1. Mg2AuIn8 [No. 123]: r2SCAN abs. cross section per particle volume (small sphere in water, 400–700 nm) 4.6 μm²/μm³, abs. cross section per particle volume (small sphere in water, 700–1350 nm) 1.3 μm²/μm³